Calculated properties

DFT (PBE) gives Ta2NbSi6 (space group C222) a cell volume V of 264.5 Å³ and a number of formula units Z of 2.
HSE06 hybrid DFT gives K3Rb2AuO2Te (space group P-4m2) a volume of the conventional unit cell of 286.9 Å³ and a number of atoms in the cell of 9.
DFT (PBEsol) gives Ru2Si (space group P63/mmc) a conventional cell volume (Z = 2) of 78.11 Å³.
DFT (PBEsol) predicts that zircon-type lanthanum orthovanadate has a unit cell volume (24 atoms) of 358.3 Å³.
DFT (PBE) predicts that germanium has a unit cell volume (8 atoms) of 191.9 Å³ and a volume per atom of 23.98 Å³.
BLYP predicts that Ti3TaSi2Ge2 (space group Pmmm) has a unit cell volume (Z = 1) of 134.4 Å³.
r2SCAN meta-GGA predicts that Au5Ge3F (space group P21/m) has a unit cell volume (Z = 8) of 1368 Å³.
PET-MAD-S 1.6+D3(BJ) (machine-learned potential) predicts that ScAuSSe (space group P3m1) has a cell volume (4 atoms) of 95.24 Å³.
SevenNet-0 (machine-learned potential) predicts that HfZr3Sb2As2 (space group P-6m2) has a volume of the conventional unit cell of 358.0 Å³ and a number of formula units Z of 2.
MS2 predicts that MgGa2Se4 (space group P-42m) has a unit cell volume of 178.1 Å³ and a number of atoms in the cell of 7.
r2SCAN meta-GGA predicts that In3GaN3Sb (space group Amm2) has a unit-cell volume (16 atoms) of 297.7 Å³.
SevenNet-0 (machine-learned potential) gives dysprosium ruthenium phosphide (DyRu2P2) (space group I4/mmm) a volume of the conventional unit cell of 157.7 Å³ and a number of atoms in the cell of 10.